Crystal; Symmetry; Method; Remark; Result
Mg2ZnN2; I4/mmm; r²SCAN + SOC; The undoped crystal's own electrons and holes change the coefficient by 10 μV/K or more up to 10¹⁸ per cm³ at 600 K and up to 10¹⁹ at 900 K, and the second set's often at heavier doping and lower temperature too. Those values, of which some even have their sign reversed, hang on the gap, and on giving electrons and holes the same relaxation time. r2SCAN usually makes a gap too narrow. HSE06 gives these bands a gap of 1.33 eV; "undoped Seebeck coefficient (a, 600 K) -153 μV/K; undoped Seebeck coefficient (a, 900 K) -95 μV/K; undoped Seebeck coefficient (c, 600 K) -364 μV/K; undoped Seebeck coefficient (c, 900 K) -246 μV/K"
Ca2MgBiSb; Cmc2_1; HSE06 + SOC; -; "undoped Seebeck coefficient (300 K) 94 μV/K; undoped Seebeck coefficient (900 K) -21 μV/K"
Sr3Al2P4; C2/c; r²SCAN + SOC; -; "undoped Seebeck coefficient (best conducting, 900 K) 472 μV/K; undoped Seebeck coefficient (second, 900 K) -296 μV/K; undoped Seebeck coefficient (third, 900 K) -366 μV/K"
GaAl2Te3; C2/m; r²SCAN + SOC; -; "undoped Seebeck coefficient (best conducting, 900 K) -102 μV/K; undoped Seebeck coefficient (second, 900 K) -500 μV/K; undoped Seebeck coefficient (third, 900 K) -74 μV/K"